First-principles data

formula & symmetry & functional & remark & result \\
\hline
La2MgAu3Ge4 & P-4m2, tetragonal & DFT (r2SCAN) & - & unit cell volume (10 atoms) 212.7 Å³; volume per atom 21.27 Å³ \\
hcp aluminum & - & r²SCAN+rVV10 & - & cell volume V 31.80 Å³; number of atoms in the cell 2 \\
Sr4Cr2C & I41/amd, tetragonal & DFT (r2SCAN) & not the ground state & unit-cell volume (Z = 4) 943.5 Å³ \\
TlCa5Co2(SeO3)8 & C2, monoclinic & r²SCAN+U & - & cell volume V 2646 Å³; number of atoms in the cell 160 \\
FeCo2Pt4 & R-3m, rhombohedral & PET-OMat-S (machine-learned potential) & - & unit cell volume (hexagonal axes) 295.0 Å³; number of atoms in the cell 21 \\
MgYAl & P63/mmc, hexagonal & PET-OMAD-S (machine-learned potential) & - & unit cell volume 134.1 Å³; number of formula units Z 2 \\
lanthanum monosilicide & Cmcm, orthorhombic & DFT (r2SCAN) & - & conventional cell volume 207.4 Å³; number of formula units Z 4 \\
BWO & C2/m, monoclinic & DFT (PBEsol) & - & unit-cell volume (36 atoms) 495.4 Å³ \\
NaLiNi4O6 & P-3m1, trigonal & DFT (PBE) & - & unit cell volume 112.0 Å³; number of formula units Z 1 \\
lithium scandate & I41/amd, tetragonal & r²SCANh & - & cell volume 161.3 Å³; number of formula units Z 4 \\
Zr4NiCu & Cmmm & DFT (PBEsol) & - & conventional cell volume 219.6 Å³; number of formula units Z 2 \\
Cu2HgO4 & I41/amd, tetragonal & DFT (r2SCAN) & - & volume of the conventional unit cell 348.7 Å³; number of atoms in the cell 28 \\
Ba2GdInSe5 & Cmc21, orthorhombic & PBE+D3 & - & conventional cell volume (Z = 4) 1058 Å³ \\
Mg3ZnTe4 & Pmm2, orthorhombic & DFT (r2SCAN) & - & unit-cell volume 259.6 Å³; number of formula units Z 1; volume per atom 32.45 Å³ \\
Tl2Li3I5 & C2/m, monoclinic & DFT (LDA) & doubtful: this method may have relaxed the cell to another structure than the given one & volume of the conventional unit cell (20 atoms) 607.8 Å³ \\
Ba4SnS5 & R-3m, rhombohedral & r²SCAN+rVV10 & - & volume of the unit cell (hexagonal axes) 930.9 Å³; number of formula units Z 3 \\
Li2BiInS4 & P2/c, monoclinic & DFT (r2SCAN) & - & unit cell volume 324.6 Å³; number of atoms in the cell 16 \\
MoW2Se3Te3 & P3m1 & r²SCAN+rVV10 & - & volume of the unit cell 210.2 Å³; number of formula units Z 1 \\
MgHfN2 & I41/amd, tetragonal & SCAN+rVV10 & - & conventional cell volume 174.7 Å³; number of atoms in the cell 16; volume per atom 10.92 Å³ \\
Li6MgI8 & Fm-3m, cubic & DFT (r2SCAN) & - & unit-cell volume (Z = 4) 1744 Å³ \\
HgBeTe2 & Pmc21, orthorhombic & r²SCAN+rVV10 & - & cell volume 223.2 Å³; number of atoms in the cell 8 \\
CaNiGa4 & Pmma, orthorhombic & PET-OMat-S (machine-learned potential) & - & volume of the conventional unit cell 215.1 Å³; number of atoms in the cell 12; volume per atom 17.92 Å³ \\
WSiO5 & C2/c, monoclinic & DFT (r2SCAN) & - & cell volume 352.2 Å³; number of formula units Z 4 \\
SbAgSn2Al2 & P-6m2, hexagonal & DFT (PBEsol) & - & cell volume (6 atoms) 132.0 Å³ \\
InGe & F-43m, cubic & MACE-MPA-0 (machine-learned potential) & - & unit cell volume 245.2 Å³; number of formula units Z 4 \\
defect chalcopyrite zinc gallium telluride & I-4, tetragonal & PET-OMAD-S (machine-learned potential) & - & unit cell volume 413.3 Å³; number of atoms in the cell 14 \\
CuInVO5 & P21/c, monoclinic & r²SCAN+U & - & cell volume V 795.5 Å³; number of formula units Z 8 \\
alpha-magnesium hydride & P42/mnm, tetragonal & DFT (PBE) & - & volume of the unit cell 59.76 Å³; number of atoms in the cell 6 \\
Nb2Be17 & R-3m, rhombohedral & DFT (r2SCAN) & - & cell volume V (hexagonal axes, 57 atoms) 504.4 Å³ \\
zinc-blende magnesium telluride & - & MACE-MPA-0 (machine-learned potential) & - & cell volume V 273.2 Å³; number of formula units Z 4 \\
HfNbGe2 & Imm2 & DFT (r2SCAN) & - & cell volume V 154.5 Å³; number of atoms in the cell 8 \\
CdScPdNi & P4/nmm, tetragonal & PET-OMat-S (machine-learned potential) & - & cell volume V 133.9 Å³; number of atoms in the cell 8; volume per atom 16.73 Å³ \\